Computed values

V4TiC5 [R-3m] by HSE => cell volume (hexagonal axes) 267.2 Å³, number of atoms in the cell 30, volume per atom 8.908 Å³